Calculated properties

[DFT (PBE)] Ti3Sb (space group Fm-3m): total spin moment = 0.6 μB/formula unit
[r2SCAN+rVV10] Au2BaSb2 (space group P21/m): net moment = 0.00 μB/formula unit
[AM05] AlFeLa2Se6 (space group Fm-3m) (remark: another spin order may be lower): magnetic moment per formula unit = 3.21 μB
[r2SCAN+U] CdCuF4 (space group P21/c) (remark: the magnetic order is undecided): total spin moment per formula unit = 1.00 μB
[r2SCAN meta-GGA] Be3Co4Ti (space group P4/mmm): magnetic moment per formula unit = 0.00 μB
[r2SCAN+rVV10] In2CaTe (space group P4/mmm): magnetic moment per formula unit = 0.00 μB
[r2SCAN meta-GGA] Co6Ti4ScMg (space group I4/mmm) (remark: another spin order may be lower): total spin moment = 3.09 μB/formula unit
[DFT (PBEsol)] Ti3BO (space group Pmn21): net magnetic moment = 0.00 μB/formula unit